Task: estimate the r2SCAN+U result for MgV₄O₉ [P4/n, tetragonal].
Answer: unit cell volume (28 atoms) 321.4 Å³